Simulation summary

RbNaBe2F6 (P2_1) by PBEsol, quasi-harmonic to first order, at constant pressure => heat capacity at constant pressure at 300 K by PBEsol 199 J/(mol K)
zircon-type YVO4 by GGA-PBEsol => lowest optical phonon at the zone centre (negative if imaginary) 88.52 cm⁻¹, mean linear thermal expansion coefficient at 300 K 3.840 10⁻⁶/K, mean Grüneisen parameter at 300 K 0.668, heat capacity at constant pressure at 300 K 111.72 J/(mol K), entropy at 298.15 K 115.38 J/(mol K); vs measured: linear thermal expansion coefficient = 7.3 10⁻⁶/K, heat capacity = 115 J/(mol K) (zircon, 298 K)